Calculated properties

| crystal | space group | theory | result | measured |
|---|---|---|---|---|
| La2S3 | C2/m | PET-MAD-S 1.6 (machine-learned potential) | mean lattice thermal conductivity at 300 K 1.930 W/(m K); mean lattice thermal conductivity at 300 K with a single isotope of each element 1.932 W/(m K) | La2S3 (phase not stated): thermal conductivity = 2.3 W/(m K) (293 K) |
| ordered HfSe1.5S0.5 | P-3m1 | r2SCAN+D3(BJ) | mean lattice thermal conductivity at 300 K 8.009 W/(m K); lattice thermal conductivity across the c axis at 300 K 10.79 W/(m K); lattice thermal conductivity along the c axis at 300 K 2.454 W/(m K); mean lattice thermal conductivity at 300 K with a single isotope of each element 8.070 W/(m K) | - |